First-principles data

formula; symmetry; method; valence spin splitting [meV]; conduction spin splitting [meV]
monoclinic Pb(OH)2 (plumbous hydroxide); Cm, monoclinic; r2SCAN+SOC; 8; 52